DFT results

a model fitted to full electron-phonon transport (PBEsol, on bands fitted to HSE06's) run on 2H-tungsten sulfoselenide [P6_3mc], carriers: holes finished: maximum p-type power factor (direction-averaged, from a model fitted to full matrix elements) = 34 μW/(cm K²)